Calculated properties

TiSOCl6 (space group P-1, No. 2) by r2SCAN+D3(BJ) => unit-cell volume 437.7 Å³, number of atoms in the cell 18
Lu4Pd3PtSi4 (space group C2, No. 5) by PBEsol (remark: doubtful: it relaxed to a cell whose proportions differ from the given one's by over 8%) => unit-cell volume 451.9 Å³, number of formula units Z 2
Pt3SSe5 (space group P3m1, No. 156) by rVV10 => unit-cell volume (9 atoms) 191.8 Å³
Co4NiGe10 (space group I4/mmm, No. 139) by SevenNet-l3i5 (machine-learned potential) => unit-cell volume (Z = 2) 445.4 Å³